W3Nb (space group Pm-3m); DFT (LDA); unit cell volume (Z = 1): 64.35 Å³; volume per atom: 16.09 Å³
SrZn2AsP (space group P2/m); DFT-r2SCAN; unit cell volume (10 atoms): 214.1 Å³